At the r2SCAN level, MnNa2S4Ti (space group P2/m) shows a root-mean-square displacement of Na along one axis at 298 K of 0.124 Å, a root-mean-square displacement of Mn along one axis at 298 K of 0.104 Å, a root-mean-square displacement of Ti along one axis at 298 K of 0.104 Å and a root-mean-square displacement of S along one axis at 298 K of 0.091 Å.